Formula	Symmetry	Case	Method	Remark	Result
RhPSe	Pmn21, #31	-	HSE06 hybrid DFT	-	computed band gap 0.56 eV
AlPtRuSc	Pmmm, #47	-	r2SCAN meta-GGA	-	interband ε2 (3 eV) 12; interband ε2 (5 eV) 9.7
GeV2O6	P-1, #2	-	HSE06 hybrid DFT	the magnetic order is undecided	largest atomic moment 0.77 μB; magnetisation 0.25 T; lead of parallel spins over the best other order 0.0 meV per magnetic atom
Cd3AsCl2Br	Pm, #6	-	B3LYP	-	computed smallest direct gap 1.853 eV
A7 phosphorus	-	(0001)-plane biaxial strain: -3%	rev-vdW-DF2	-	density of states within about 0.2 eV of the Fermi level 0.190 states/eV per atom; mean Fermi velocity 7.524 10⁵ m/s; energy relative to the unstrained cell 17.40 meV/atom; mean in-plane stress, positive in tension -5.895 GPa
cubic Y3Al5O12(110) with a tetragonal ZrAl3(101) overlayer	-	-	r²SCAN+rVV10	-	shortest distance across 1.73 Å
Pt3Ca2O8	C2/m, #12	-	r²SCAN shifted to the HSE06 gap	-	refractive index at long wavelengths 2.24; electronic permittivity 5.00; refractive index at 589 nm 2.32; birefringence at long wavelengths 0.218; birefringence at 589 nm 0.243; Abbe number 19
GeOSe	P21/c, #14	-	r²SCAN+rVV10	-	electron mass (at 2° from c) 0.18 m_e; electron mass (at 2° from the normal to the bc plane) 0.41 m_e; electron mass (along b) 1.7 m_e
NpCoCa2O6	P21/c, #14	-	r²SCAN+U	-	field gradient Vzz (Ca) -2.40 ×10²¹ V/m²; field gradient's asymmetry (Ca) 0.60; quadrupole coupling size (Ca) 2.36 MHz; highest NQR line (Ca) 0.488 MHz; field gradient Vzz (Co) 9.69 ×10²¹ V/m²; field gradient's asymmetry (Co) 0.31
beta-Ca2SiO4	P21/c	interstitial O	DD-RSH-CAM	further charges may be stable	transition level above valence band (0/-2) 4.48 eV; transition level below conduction band (0/-2) 4.07 eV
ZrSe2 (zirconium diselenide)	R-3m, #166	temperature: 600 K	r²SCAN+rVV10	-	median speed (heat carriers along the best direction) 2.4 km/s; median lifetime (heat carriers along the best direction) 8.2 ps
a-Nb2O5	-	copper in an interstitial position (Cu_i), site-averaged, EF at VBM, μ_Cu from fcc Cu	r2SCAN meta-GGA	the same calculation in HSE06 failed its lab check; a learned potential made the glass	formation energy (charge +3) -4.28 eV; formation energy (charge +2) -3.62 eV; formation energy (charge +1) -1.83 eV; formation energy (charge 0) 1.25 eV; formation energy (charge -1) 4.42 eV